DFT results

InV2O5 (Cmcm)
functional: Boltzmann equation in r²SCAN
off-diagonal share of the lattice thermal conductivity at 300 K from r2SCAN Boltzmann transport: 10.82 %
r2SCAN Boltzmann-equation mean phonon linewidth relative to frequency at 300 K: 3.53 %

BiP2Sc6Se3 (C2/m)
functional: DFT (r2SCAN)
dNN(Sc–P): 2.60 angstrom
dNN(Sc–Se): 2.68 angstrom
dNN(Sc–Bi): 2.86 angstrom

Tl3OsBr7 (thallium osmium bromide) (P1)
functional: r²SCAN+rVV10
magnitude of the Os spin magnetic moment with spin-orbit coupling: 1.06 Bohr magnetons

tetragonal KO2 (I4/mmm)
functional: DFT (PBE)
formation energy from the elements: -0.9 eV atom⁻¹
experimental value: formation enthalpy = -284.5 kJ/mol (tetragonal, 298 K)

La12Rh6Sn (Im-3)
functional: DFT (r2SCAN)
number of electrons in occupied 5d states per La atom: 2.1
mean energy of the filled lanthanum 5d states measured from the Fermi level: -1.68 eV
number of electrons in occupied 4f states per La atom: 0.2
mean energy of the filled lanthanum 4f states measured from the Fermi level: -1.71 eV
number of electrons in occupied 4d states per Rh atom: 8.3
mean energy of the filled rhodium 4d states measured from the Fermi level: -2.51 eV

Zn3In2S6 (zinc indium sulfide) (P3m1)
functional: r²SCAN+rVV10 and r²SCAN
maximum longitudinal piezoelectric coefficient e33*: 0.79 C/m²
maximum longitudinal piezoelectric coefficient d33*: 8.2 pC/N
maximum shear piezoelectric coefficient d: 7.0 pC/N
hydrostatic d coefficient magnitude: 6.4 pC/N
maximum longitudinal piezoelectric voltage coefficient g33*: 64.6 mV m/N
max. coupling kt²: 4.6 %

Ca2CrTiO6 (calcium chromium titanium oxide) (P2_1/c)
functional: r²SCAN+U
magnetic moment on the chromium atom: 1.68 Bohr magnetons

SrPdPt3B (P6/mmm)
functional: DFT (r2SCAN)
avg. Im ε_inter for λ from 800 to 2500 nm: 41

Pb5Se4Te (R-3m)
functional: hybrid DFT (HSE06)
a: 4.411 angstrom
c: 54.05 angstrom
density: 8.093 g/cm3
mean nearest-neighbour (NN) spacing: 3.105 angstrom
distance from lead to the closest atom in its first coordination shell: 3.088 angstrom
longest Pb bond length in the first coordination shell: 3.226 angstrom

RbTaF6 (R-3)
functional: r²SCAN with spin–orbit coupling
valence-band spin splitting: 0.00 meV
valence-band linear Rashba/Dresselhaus spin-splitting coefficient: 0.00 eV Å
conduction-band split-off energy: 0.48 eV
SOC-induced conduction-band spin splitting: 0.00 meV
conduction-band spin-splitting coefficient α: 0.00 eV Å

Ca3OSi (Imma), oxygen monovacancy
functional: r²SCAN with HSE06 band edges
remark: further charges may be stable
unpaired-electron count n_unp at a net charge of +1: 1
unpaired-electron count n_unp at a net charge of 0: 0.00

CaZnP14 (calcium zinc phosphide) (Pnma)
functional: DFT (r2SCAN)
b-axis hole effective mass: 1.6 mₑ
mh* along a: 2.4 mₑ
hole eff. mass (c direction): 2.9 mₑ

GaInSe3TeZn (P1)
functional: r²SCAN+rVV10
vibrational free energy F_vib at T = 50 K: 25 meV/atom
vibrational free energy F_vib at T = 100 K: 20 meV/atom
vibrational free energy F_vib at T = 200 K: -4 meV/atom
vibrational free energy F_vib at T = 298 K: -39 meV/atom
vibrational free energy F_vib at T = 600 K: -190 meV/atom
vibrational free energy F_vib at T = 1000 K: -450 meV/atom

Ca8AuBi5 (I-4)
functional: r²SCAN shifted to the HSE06 gap with spin–orbit coupling
calculated absorption threshold measured from the band-gap energy: 0.32 eV
direct absorption onset at α = 10 μm⁻¹: 1.05 eV
coefficient of direct absorption for 589 nm light: 34 per μm
ideal PCE at 0.5 μm absorber thickness (direct transitions only): 7.9 %

zinc gallium sulfide (R-3m)
functional: r²SCAN+rVV10 shifted to the HSE06 gap
refractive index at 589 nm (E ⊥ c): 2.51
index of refraction for c-polarized light (589 nm): 2.65

Ca3Pd4Al4 intermetallic (I-43m)
functional: DFT (r2SCAN)
main component Vzz of the EFG tensor at Ca: -2.92 ×10²¹ V/m²
asymmetry parameter of the electric field gradient at Ca: 0.00
Ca NQCC (absolute value): 2.88 MHz
highest Ca NQR frequency: 0.618 MHz
main component Vzz of the EFG tensor at Pd: -6.09 ×10²¹ V/m²
asymmetry parameter of the electric field gradient at Pd: 0.00

Mg2Pt3O8 (magnesium platinum oxide) (C2/m)
functional: DFT (r2SCAN)
mean atoms-in-molecules (AIM) charge on Mg: 1.77 e
mean atoms-in-molecules (AIM) charge on Pt: 1.60 e
mean atoms-in-molecules (AIM) charge on O: -1.04 e

SrRuIrGe2 (strontium ruthenium iridium germanide) (I-4m2)
functional: DFT (r2SCAN)
bulk modulus: 98 GPa

Cs3MoSe3 (cesium molybdenum selenide) (C2/m)
functional: r²SCAN+rVV10
calculated smallest direct gap: 1.15 eV

Cs2AgLuF6 (cesium silver lutetium fluoride) (Fm-3m)
functional: DFT (r2SCAN)
convex hull distance ΔE_hull: 0.0 meV/atom
E_coh per atom: 4.59 eV atom⁻¹
density: 5.74 g/cm3

indium(II) oxide (I4/mmm)
functional: DFT (r2SCAN)
average frequency weighted by the In partial VDOS: 152 1/cm
average frequency weighted by the O partial VDOS: 409 1/cm

TiS3(001)/Cu2CdSiTe4(110) stack
functional: r²SCAN+rVV10
work of separation (WoS): 0.301 J/m²
shortest distance across the interface: 2.23 angstrom
interface dipole Δ: 0.0212 eV

As3N4U4 (Amm2)
functional: DFT (r2SCAN)
number of electrons in occupied 6d states per U atom: 2.0
mean energy of the filled uranium 6d states measured from the Fermi level: -4.09 eV
number of electrons in occupied 5f states per U atom: 2.8
mean energy of the filled uranium 5f states measured from the Fermi level: -1.45 eV
number of electrons in occupied 4s states per As atom: 1.5
mean energy of the filled arsenic 4s states measured from the Fermi level: -10.76 eV

Mg3HgSe4 (Pmn21), Hg on Mg's site, site 2a at 0 0.17 0, in the growth that favours it most
functional: r²SCAN+rVV10 with HSE06 band edges
energy of formation for net charge +2 with the electron chemical potential at the VBM: 0.52 eV
energy of formation for net charge +1 with the electron chemical potential at the VBM: -0.04 eV
energy of formation for net charge 0 with the electron chemical potential at the VBM: 0.11 eV